First-principles data

Calculations on monoclinic Ni₃Se₄ with DFT (r2SCAN) yield a unit-cell volume of 232.3 Å³, a number of formula units Z of 2 and a volume per atom of 16.59 Å³.
With DFT (PBEsol), we obtain for Sn₂Cd₂PAs₃ (space group No. 5) a unit-cell volume (16 atoms) of 436.0 Å³.
With DFT (PBEsol), we obtain for YZn₂SrTe₄ (space group No. 10) a unit-cell volume (Z = 1) of 225.3 Å³.
With HISS, we obtain for TiTaRu2 (space group Cmcm) a unit-cell volume of 236.7 Å³, a number of formula units Z of 4 and a volume per atom of 14.79 Å³.
Calculations on La₂Li₂Sb₃As (space group No. 99) with r2SCAN+rVV10 yield a unit-cell volume of 201.1 Å³ and a number of atoms in the cell of 8.
Calculations on AlGaAs₂ (space group No. 8) with PET-OMat-S (machine-learned potential) yield a unit-cell volume (24 atoms) of 568.1 Å³ and a volume per atom of 23.67 Å³.
With PET-OMat-S (machine-learned potential), we obtain for Sn₃Pd₂Ca₂Ge (space group No. 8) a unit-cell volume (16 atoms) of 363.9 Å³.
With DFT (PBEsol), we obtain for Sr2HfRuO6 (space group C2/m) a unit-cell volume of 253.6 Å³ and a number of atoms in the cell of 20.